Within r2SCAN, the Ru-Cu-Al compound RuCuAl2 (space group Fm-3m, No. 225) is found to have a unit cell volume of 209.0 Å³ and a number of formula units Z of 4.